First-principles data

Within SevenNet-l3i5 (machine-learned potential), Sc2PdGa2 (P4/mbm) is found to have a cell volume (10 atoms) of 183.9 Å³.
Within GGA-PBEsol, Ga4Bi3Sb (I4mm) is found to have a unit-cell volume of 404.6 Å³ and a number of atoms in the cell of 16.
Rb2K2Mg2SnSi (Amm2) was studied in r²SCAN, where its volume of the conventional unit cell equals 621.7 Å³ and its number of formula units Z equals 2.
NaLiZnS2 (P3m1) was studied in r²SCAN, where its unit cell volume (Z = 1) equals 90.52 Å³ and its volume per atom equals 18.10 Å³.